[r²SCAN+rVV10] HgGa2Se4 (mercury selenogallate) [I-42m, No. 121]: volume of the conventional unit cell = 353.6 Å³, number of formula units Z = 2